Task: estimate the DFT (PBEsol) result for Zr2PbB2 (P-6m2).
Answer: conventional cell volume (Z = 1) 76.00 Å³